DFT results

According to PET-OMAD-S (machine-learned potential), Cd$_4$SSe$_2$Te (P$\bar{4}$m2) has a cell volume V of 229.2 Å³, a number of formula units Z of 1 and a volume per atom of 28.65 Å³.
According to r2SCAN+rVV10, Rb$_2$CuSbCl$_6$ (Fm$\bar{3}$m) has a cell volume V of 1066 Å³ and a number of formula units Z of 4.
At the HSE06 level, Sr2LaCu (P4mm) shows a cell volume V (4 atoms) of 154.5 Å³.
According to optB86b-vdW, Pt$_5$Zn$_4$Ga (Cmmm) has a cell volume V (20 atoms) of 287.6 Å³.
According to MACE-MPA-0+D3(BJ) (machine-learned potential), β-BaZrF$_6$ has a cell volume V (32 atoms) of 497.2 Å³.
According to r²SCAN, WPt$_3$Ag$_2$ (P4/mmm) has a cell volume V of 95.70 Å³, a number of atoms in the cell of 6 and a volume per atom of 15.95 Å³.
According to r2SCAN+rVV10, Na3Mn2UTe6 (#12) has a cell volume V of 688.1 Å³ and a number of atoms in the cell of 24.
According to r²SCAN, ZnCdMnNbO$_6$ (P1) has a cell volume V of 113.1 Å³ and a number of formula units Z of 1.
At the PBEsol level, Ag (R$\bar{3}$m) shows a cell volume V (hexagonal axes) of 150.5 Å³, a number of atoms in the cell of 9 and a volume per atom of 16.72 Å³.
At the PBEsol level, Au$_2$CO$_3$ (P2$_1$/m) shows a cell volume V (Z = 2) of 163.1 Å³.
According to SevenNet-l3i5 (machine-learned potential), LiScCu$_2$O$_4$ (P4/mmm) has a cell volume V (Z = 1) of 83.10 Å³.
According to LDA, GePb$_2$C$_2$Sn (P3m1) has a cell volume V (6 atoms) of 122.8 Å³.
At the MACE-MPA-0 (machine-learned potential) level, Sr3Ti2SnO9 (P4/mmm) shows a cell volume V of 191.8 Å³, a number of atoms in the cell of 15 and a volume per atom of 12.78 Å³.
At the PBEsol level, YLaAl$_2$O$_6$ (R$\bar{3}$) shows a cell volume V (hexagonal axes, 30 atoms) of 407.8 Å³ and a volume per atom of 13.59 Å³.
According to LDA, C$_5$H$_8$F$_4$N$_2$O (C2/c) has a cell volume V of 636.6 Å³ and a number of atoms in the cell of 80.
According to vdW-DF3-opt1, Li$_3$Al$_2$GaS$_6$ (Cm) has a cell volume V of 415.8 Å³ and a number of atoms in the cell of 24.
At the r²SCAN level, Ca$_7$Zr$_4$VO$_{16}$ (Cm) shows a cell volume V (56 atoms) of 727.4 Å³.
At the r²SCAN level, Na3Be3GeAs2 (P-62m) shows a cell volume V of 171.0 Å³ and a number of atoms in the cell of 9.
According to PBEsol, wurtzite BeO (P63mc) has a cell volume V of 27.52 Å³ and a number of formula units Z of 2.
According to PBEsol, Zr$_3$Zn (Pm$\bar{3}$n) has a cell volume V of 159.1 Å³ and a number of formula units Z of 2.
According to PBEsol, Zr$_8$As$_3$P (I4mm) has a cell volume V of 453.9 Å³ and a number of formula units Z of 2.
According to r²SCAN, Tl$_4$BSe$_3$Cl (R3m) has a cell volume V (hexagonal axes) of 821.6 Å³ and a number of formula units Z of 3.
At the HSE06 level, IrAl$_5$ (Pmmm) shows a cell volume V of 90.21 Å³, a number of atoms in the cell of 6 and a volume per atom of 15.04 Å³.
According to EAM (force field), PdAl$_2$ (Fm$\bar{3}$m) has a cell volume V of 221.5 Å³ and a number of formula units Z of 4.
At the r2SCAN+rVV10 level, NiCu$_2$Al (I$\bar{4}$m2) shows a cell volume V (8 atoms) of 92.25 Å³.
According to SevenNet-0 (machine-learned potential), Ba$_3$Al$_2$ZrO$_8$ (Cm) has a cell volume V of 389.9 Å³ and a number of atoms in the cell of 28.
At the TM level, Ce$_2$O$_2$Te (P$\bar{3}$m1) shows a cell volume V (5 atoms) of 104.1 Å³.
According to PET-OMat-S (machine-learned potential), HgBr$_3$ (C2) has a cell volume V of 704.8 Å³ and a number of formula units Z of 4.
According to PBE, ScBN$_2$ (C2/m) has a cell volume V (Z = 4) of 150.3 Å³.
According to PBE, TaCo3 (R-3m) has a cell volume V (hexagonal axes) of 432.0 Å³ and a number of atoms in the cell of 36.
According to SevenNet-0 (machine-learned potential), ZrWN$_2$ (P$\bar{6}$m2) has a cell volume V of 42.20 Å³, a number of atoms in the cell of 4 and a volume per atom of 10.55 Å³.
At the PET-OMAD-S (machine-learned potential) level, BaPb$_2$ (P$\bar{3}$m1) shows a cell volume V of 109.4 Å³, a number of formula units Z of 1 and a volume per atom of 36.46 Å³.